Simulation summary

At the r2SCAN level, CaTi4(PO4)6 (space group R-3) (at 300 K) shows a constant-volume heat capacity of 2.08 MJ/(m³ K).

At the HSE06 level, Ge2S2SeTe (space group Cm) (constrained to the Sn2S2SeTe lattice) shows a theoretical energy band gap of 0.00 eV.